Calculated properties

According to DFT-PBEsol, alpha-Sn (Fd-3m) has a unit-cell volume (8 atoms) of 279.3 Å³. According to r2SCAN+rVV10, Cu3PtAl4Te8 (P-4) has a unit-cell volume (16 atoms) of 435.2 Å³ and a volume per atom of 27.20 Å³. According to r2SCAN0, Tl3F5 (Pnma) has a volume of the conventional unit cell (32 atoms) of 559.4 Å³. At the r2SCAN+rVV10 level, CS2 (#136) shows a unit cell volume of 156.8 Å³ and a number of formula units Z of 2. At the DFT-r2SCAN level, CsAsSe3 (#4) shows a unit cell volume of 350.4 Å³ and a number of formula units Z of 2. According to PET-OMAD-S (machine-learned potential), BeZn3Se3Te (Pmm2) has a unit-cell volume of 178.1 Å³ and a number of atoms in the cell of 8. According to DFT-r2SCAN, Bi3AgCs (#107) has a cell volume V of 355.1 Å³ and a number of formula units Z of 2. At the r2SCAN+rVV10 level, MoIn4S2 (P3m1) shows a unit-cell volume (7 atoms) of 158.0 Å³. At the r2SCAN+D3(BJ) level, Mg2Al2S5 (C2/m) shows a volume of the unit cell (Z = 2) of 353.0 Å³. At the optB86b-vdW level, PtTe (#166) shows a cell volume (hexagonal axes) of 277.9 Å³ and a number of formula units Z of 6. At the DFT-r2SCAN level, V8O (#136) shows a unit cell volume of 223.0 Å³ and a number of atoms in the cell of 18. According to DFT-r2SCAN, PtIn10 (P4/mmm) has a unit cell volume (Z = 1) of 277.6 Å³. According to PET-MAD-S 1.6 (machine-learned potential), LuCsS2 (#166) has a volume of the conventional unit cell (hexagonal axes, Z = 3) of 331.6 Å³ and a volume per atom of 27.63 Å³. According to PET-OMAD-S (machine-learned potential), K4Br3Cl (Pm-3m) has a unit cell volume of 272.3 Å³ and a number of formula units Z of 1. At the r2SCAN+D3(BJ) level, 2H-VTe2 shows a unit cell volume (6 atoms) of 155.5 Å³. At the DFT-r2SCAN level, La3PI3 (#214) shows a volume of the conventional unit cell of 1980 Å³ and a number of formula units Z of 8. At the r2SCAN+U+rVV10 level, TiCl3 (#15) shows a cell volume (Z = 8) of 773.8 Å³. According to DFT-PBE, SnSiO4 (#216) has a unit-cell volume of 549.0 Å³ and a number of formula units Z of 4. According to DFT-PBE, MoSnNa2O6 (#148) has a unit-cell volume (hexagonal axes, Z = 3) of 367.7 Å³. At the DFT-HSE06 level, Ca8Ga12O27 (#160) shows a unit cell volume (hexagonal axes, Z = 3) of 2219 Å³. According to DFT (LDA), HfTaN2 (P-6m2) has a unit cell volume (4 atoms) of 42.68 Å³. At the DFT-r2SCAN level, Ni2PrSi2 (#139) shows a cell volume of 158.4 Å³, a number of atoms in the cell of 10 and a volume per atom of 15.84 Å³. At the DFT-r2SCAN level, NiCo9W2 (#123) shows a cell volume V of 133.9 Å³ and a number of formula units Z of 1. According to DFT-r2SCAN, Zn3HgMg2Te6 (#156) has a unit cell volume (12 atoms) of 376.9 Å³.